Calculated properties

[r2SCAN+D4] B2 CoHf (Pm-3m, cubic): spin moment at the Hf site = 0.18 μ_B, spin moment at the Co site = 1.43 μ_B